[MACE-MPA-0 (machine-learned potential)] lead telluride (PbTe) (P6_3/mmc), biaxial ε∥ = +1.2%, (11-20) plane: elastic strain energy = 1.940 meV/atom, half-trace of the in-plane stress tensor (compression negative) = 0.717 GPa
[r2SCAN] neodymium gallium oxide (NdGaO3) (Pnma): highest polar longitudinal optical phonon frequency = 649 cm-1
[r2SCAN with HSE06 band edges] silver bismuth indium sulfide (AgBi2InS5) (Cmc2_1), Dy_Bi, Wyckoff 4a (0, 0.35, 0.28), at the chemical potential limit that most favors the defect (remark: further charges may be stable): defect formation energy at the valence band maximum (q = +2) = 0.68 eV, defect formation energy at the valence band maximum (q = 0) = 0.59 eV, defect formation energy at the valence band maximum (q = -2) = 3.92 eV
[GFN1-xTB (tight binding)] Pb5Se4Te (R-3m), +2% biaxial strain parallel to (0001), zero out-of-plane strain: elastic strain energy = 13.46 meV/atom, half-trace of the in-plane stress tensor (compression negative) = 3.864 GPa
[r2SCAN] LaRuGeF (P4/nmm): La 5d orbital occupancy per atom = 1.5, barycentre of the filled part of the La 5d band referenced to the Fermi energy = -3.89 eV, La 4f orbital occupancy per atom = 0.2, barycentre of the filled part of the La 4f band referenced to the Fermi energy = -2.53 eV, Ru 4d orbital occupancy per atom = 7.5, barycentre of the filled part of the Ru 4d band referenced to the Fermi energy = -2.20 eV
[r2SCAN] magnesium titanium nitride (MgTi3N4) (Cmmm): ΔHf = -1.77 eV/atom
[r2SCAN+rVV10] calcium magnesium antimonide (CaMg5Sb4) (P-3m1): mean Bader charge on calcium atoms = 1.44 e, mean Bader charge on magnesium atoms = 1.57 e, mean Bader charge on antimony atoms = -2.32 e
[r2SCAN] HfTiCoCu intermetallic (F-43m): theoretical Eg^SOC = 0.00 eV
[r2SCAN] tetragonal U3Si: net magnetization = 0.40 μ_B/atom
[r2SCAN] rhodium germanide (Rh2Ge) (Pnma): unscreened free-carrier plasma energy ħω_p = 3.01 eV, plasmonic figure of merit −ε′/ε″ at 633 nm = 0.16, solar absorptance at zero transmittance = 39 %, visible light transmittance of a 10 nm film = 22 %, average interband ε₂ between 800 and 2500 nm = 45
[r2SCAN+U+rVV10] sodium nickel bromide (Na2NiBr4) (Cmmm): net magnetization = 0.00 μ_B/atom
[r2SCAN] calcium aluminum nitride (Ca3AlN3) (Cmce), for T = 600 K: phonon frequency at 50% of cumulative κ_lat (grain size 100 nm) = 84 cm-1, phonon frequency at 90% of cumulative κ_lat (grain size 100 nm) = 257 cm-1
[strained cells' stresses (r2SCAN)] La3InO6 (Cmc21): AMSET input longitudinal modulus = 180 GPa
[r2SCAN+SOC] cesium rubidium silver arsenide (CsRb3Ag2As2) (Pm): valence-band spin-splitting energy = 3 meV, spin splitting ΔCB = 0.00 meV, SOC-induced spin-splitting parameter α (conduction band) = 0.13 eV Å
[r2SCAN] MgV2Pt9 intermetallic (P4/mmm): ΔHf = -0.58 eV/atom
[r2SCAN] YZn3 on 4H-SiC(0001): specific interfacial energy = 1.67 J/m2